r2SCAN+SOC gives Fr$_2$MgZnI$_6$ in P$\bar{3}$m1, No. 164 a cell volume V (10 atoms) of 419.6 Å³ and a volume per atom of 41.96 Å³.

hybrid DFT (HSE06) predicts that NaMn3AlO8 in R-3m has a cell volume V (hexagonal axes) of 474.6 Å³ and a number of formula units Z of 3.